r²SCAN run on BaAlSn2 in Cmcm, no. 63 finished: wavelength of the dip in reflectivity = 630 nm, reflectance at the local minimum of the reflection spectrum = 48 %
r²SCAN run on LaZnInS3 in Pnma, at 300 K finished: Λ_median of heat-carrying phonons = 6.1 nm, κ-weighted median phonon speed = 1.7 km s⁻¹, median phonon lifetime (heat-carrying modes) = 4.9 ps
PBEsol run on Sr3Lu4O9 in R3, no. 146 finished: electron effective mass m* = 0.39 m₀
r²SCAN run on Hf3ZrGa2C2 in P3m1, no. 156 finished: ΔHf = -0.9 eV per atom
r2SCAN+rVV10 run on C12H12Ag2N8Zn in P-421c, no. 114 finished: max. phonon frequency = 3262 cm^-1, frequency of the highest longitudinal optical (LO) mode at the Γ point = 3262 cm^-1, average phonon frequency = 1036 cm^-1, ΘD from the first moment of the phonon DOS = 1987 K, maximum phonon gap = 1701 cm^-1, E_ZPE = 192.6 meV per atom
r²SCAN run on PdCuZnAl in P4mm, no. 99, neutral Zn monovacancy (V_{Zn}), 32-site supercell finished: mean radial displacement of the defect's first coordination shell (positive outward) = -0.036 angstrom, maximum atomic displacement in the host lattice = 0.119 angstrom
HSE06 run on Sc6AsS4 in Cmcm, no. 63 finished: calculated band gap = 0.0 eV
HISS run on MgCd2Pd3Zn2 in Immm, no. 71 finished: cell volume per atom = 16 A^3/atom
r2SCAN+U run on ludwigite-type Ni2GaO2(BO3) finished: vibrational Helmholtz free energy at 50 K = 85 meV per atom, vibrational Helmholtz free energy at 100 K = 85 meV per atom, vibrational Helmholtz free energy at 200 K = 79 meV per atom, vibrational Helmholtz free energy at 298 K = 66 meV per atom, vibrational Helmholtz free energy at 600 K = -5 meV per atom, vibrational Helmholtz free energy at 1000 K = -151 meV per atom
r²SCAN run on NbVIr6 in P-6m2, no. 187 finished: bulk modulus = 342 GPa
HSE06 run on non-crystalline aluminum-hafnium-oxygen (25 at.% Al, 12.5 at.% Hf and 62.5 at.% O), holes trapped by the film itself, averaged over sites (remark: this method failed its lab check; a learned potential made the glass) finished: (+2/+1) level relative to the valence band maximum = 0.89 eV, (+2/+1) level's depth below the conduction band minimum = 4.84 eV, (+1/0) level relative to the valence band maximum = 0.83 eV, (+1/0) level's depth below the conduction band minimum = 4.91 eV, (+2/0) level relative to the valence band maximum = 0.86 eV, (+2/0) level's depth below the conduction band minimum = 4.87 eV
PBEsol run on ordered Sn0.25Si0.75 in Pmmn, no. 59, biaxially strained by -2.25% in the (010) plane, cell otherwise fixed finished: lowest optical phonon frequency at Γ (imaginary shown as negative) = 65.13 cm^-1
r2SCAN+rVV10 run on tetragonal V3B2(100)/hexagonal ZnO(10-10) stack (remark: this method failed a lab check: work of separation) finished: work of separation (WoS) = 2.88 J m-2
r²SCAN run on Ti8Ta in I4/mmm, no. 139 finished: cell volume per atom = 17 A^3/atom
PET-OMat-S (machine-learned potential) run on WFe2AuN in P4/mmm, no. 123 (remark: not the ground state) finished: cell volume per atom = 13 A^3/atom
HSE06 run on zinc-blende Si0.5Ge0.5, Ge monovacancy complexed with a Ge monovacancy (V_{Ge}–V_{Ge}), ordered mixed crystal (remark: v_Ge–v_Ge(0) can rearrange into a lower defect; shallow levels aren't counted) finished: highest stable charge state = 0 e
r2SCAN with HSE06 band edges run on Sr2Bi2O2Se3 in C2/m, no. 12, Eu-for-Bi substitution (Eu_{Bi}), under the most favorable growth conditions for the defect finished: E_f(q = +1, EF = E_VBM) = 1.21 eV, E_f(q = 0, EF = E_VBM) = 0.58 eV, E_f(q = -1, EF = E_VBM) = 1.36 eV, E_f(q = -2, EF = E_VBM) = 3.06 eV
r2SCAN and r2SCAN+rVV10 run on SrCaAuSb in F-43m, no. 216 (remark: signs depend on the cell's orientation) finished: Pockels coefficient r41 = 1.11 pm/V
r²SCAN run on MgBe2Se3 in Cc finished: energy separation ΔE to the next valence band = 0.01 eV
PBEsol run on Ga3Al2P2Sb3 in R3m, no. 160, +1% (0001) biaxial strain finished: lowest optical phonon frequency at Γ (imaginary shown as negative) = 34.93 cm^-1
r²SCAN run on Cs2NaInF6 in Fm-3m finished: electron Fröhlich coupling constant = 4.32, polaronic binding energy of a conduction electron = 165 meV, electron effective mass including polaronic renormalisation = 1.6 m₀, averaged LO-phonon energy ELO = 36 meV
r²SCAN run on Ag3InGa9 in C2/m, no. 12 finished: interband part of Im ε(ω) at a photon energy of 0.5 eV = 187, interband part of Im ε(ω) at a photon energy of 0.75 eV = 140, interband part of Im ε(ω) at a photon energy of 1 eV = 103, interband part of Im ε(ω) at a photon energy of 1.25 eV = 73, interband part of Im ε(ω) at a photon energy of 1.5 eV = 49, interband part of Im ε(ω) at a photon energy of 2 eV = 24
PBE0 run on La2O2(O2) in C2/m, no. 12 finished: Eg (PBE0) = 6.03 eV
r²SCAN run on TaMnAl in Cmcm, (010) surface finished: WF = 4.4 eV
r²SCAN run on Th2Ta6O19 in P63/mcm, no. 193 finished: cell volume per atom = 13 A^3/atom
PBEsol run on Cu2ZnI4 in I-42m, no. 121 finished: directional harmonic mean hole mass ⟨1/mh*⟩⁻¹ = 0.531 m₀, Hill-averaged shear modulus GH = 12.87 GPa, E_VRH = 32.77 GPa, C11 = 34.40 GPa, C12 = 18.42 GPa
r2SCAN+U run on Ag2NiGaF8 in P2/m, no. 10 finished: C46 = 14.5 GPa
HSE06 run on CoNiZnSi in F-43m, no. 216 (remark: doubtful) finished: lowest optical phonon frequency at Γ (imaginary shown as negative) = 206.8 cm^-1
HSE06 run on SrLaRu2Ge2 in P4mm, no. 99 finished: bulk modulus = 51 GPa
r2SCAN+rVV10 run on C8H9NO3 in P-1, no. 2 finished: modulus of rigidity (G) = 7.2 GPa, Young's modulus of elasticity = 18.6 GPa, Poisson coefficient = 0.30, crystallographic density Dx = 1.55 g cm⁻³, B = 13.7 GPa, universal elastic anisotropy (AU) = 7.0
r2SCAN+rVV10 run on CsCdInCl6 in P312, no. 149 finished: electric field gradient Vzz at Cs = -6.63 ×10²¹ V/m², Cs-site field-gradient asymmetry parameter = 0.00, magnitude of e²qQ/h at the Cs site = 0.550 MHz, highest ν_NQR(Cs) = 0.118 MHz, electric field gradient Vzz at Cd = 0.89 ×10²¹ V/m², Cd-site field-gradient asymmetry parameter = 0.00
r²SCAN run on Ti3Ni7 in C2/m, no. 12, interstitial Si (Si_{i}) (remark: with the framework broken) finished: Si–host binding energy for a single guest atom = -0.89 eV